DFT results

We ran PBE+D3(BJ) on a two-dimensional crystal of LiCuBr₂ (space group P4̄m2) (number of layers: 4) and found that its cleavage energy Ecl is 0.31 J m-2.

When a two-dimensional crystal of GeC (space group P6₃/mmc) (thickness 1 layer) is calculated with rev-vdW-DF2, the cleavage energy Ecl is 0.30 J m-2.

When a sheet of Ga2TeS (space group R3m) (2 layers) is calculated with PET-OMat-S+D3(BJ) (machine-learned potential), the cleavage energy Ecl is 0.31 J m-2.

We ran rev-vdW-DF2 on a two-dimensional crystal of black As (number of layers: 2) and found that its cleavage energy Ecl is 0.52 J m-2.

When a two-dimensional crystal of HfSn₃Se₈ (space group P3̄m1) (number of layers: 2) is calculated with SevenNet-l3i5+D3(BJ) (machine-learned potential), the cleavage energy Ecl is 0.35 J m-2.

When a two-dimensional crystal of InSbSTe₂ (space group R3m) (number of layers: 2) is calculated with PBE+D3(BJ), the cleavage energy Ecl is 0.47 J m-2.

We ran MACE-MPA-0+D3(BJ) (machine-learned potential) on a sheet of Ga2TeSe (space group P3m1) (1 layer) and found that its cleavage energy Ecl is 0.32 J m-2.

When a two-dimensional crystal of InS (space group P6₃/mmc) (number of layers: 2) is calculated with PET-OMAD-S+D3(BJ) (machine-learned potential), the cleavage energy Ecl is 0.48 J m-2.

We ran PBE+D3(BJ) on a two-dimensional crystal of 1T-VTe₂ (space group P3̄m1) (number of layers: 2) and found that its cleavage energy Ecl is 0.65 J m-2.

We ran PBE+D3(BJ) on a sheet of 3R-MoSe2 (space group R3m) (4 layers) and found that its cleavage energy Ecl is 0.58 J m-2.

We ran PBE+D3(BJ) on a two-dimensional crystal of skippenite (Bi₂Se₂Te) (space group R3̄m) (number of layers: 3) and found that its cleavage energy Ecl is 0.43 J m-2.

When a two-dimensional crystal of C (space group R3̄m) (number of layers: 5) is calculated with DFT (LDA) (remark: doubtful: the k-mesh, or the interpolation on it, may be too coarse), the cleavage energy Ecl is 0.26 J m-2.

When a two-dimensional crystal of PtS₂ (space group P3̄m1) (thickness 1 layer) is calculated with MACE-MPA-0+D3(BJ) (machine-learned potential), the cleavage energy Ecl is 0.66 J m-2.

When a sheet of gamma-GaSe (space group R3m) (3 layers) is calculated with r²SCAN+D4, the cleavage energy Ecl is 0.24 J m-2.

When a two-dimensional crystal of TaTe₂ (space group R3̄m) (number of layers: 3) is calculated with PBE+D3(BJ), the cleavage energy Ecl is 0.62 J m-2.

We ran rVV10 on a two-dimensional crystal of PbBr₂ (space group R3̄m) (number of layers: 2) and found that its cleavage energy Ecl is 0.24 J m-2.